DFT results

According to DFT-r2SCAN, Zr3VSb2As2 (P-6m2, hexagonal) (remark: another spin order may be lower) has a net magnetic moment per formula unit of 1.82 μB.
According to DFT-r2SCAN, Zr5CrSb2 (I4/mcm, tetragonal) has a total magnetic moment of 0.00 μB/formula unit.
According to DFT-r2SCAN, NiRh2Cu (I-4m2, tetragonal) has a total spin moment of 0.00 μB/formula unit.
According to r2SCAN+rVV10, MoO3·H2O (P1) has a net magnetic moment of 0.00 μB per formula unit.
At the r2SCAN+U level, Cu2MoO5 (Cmce) shows a net moment of 0.00 μB per formula unit.
According to DFT-PBEsol, Cs2CuMnI2Cl4 (Fmmm, orthorhombic) (remark: another spin order may be lower) has a magnetic moment of 4.0 μB per formula unit.
At the DFT-HSE06 level, Na3AgO2 (Ibam) shows a net moment of 0.00 μB/formula unit.
According to DFT (LDA), MnCo2Ga3 (P4/mmm) (remark: other calculations of this phase find no net moment) has a net magnetic moment of 2.38 μB/formula unit.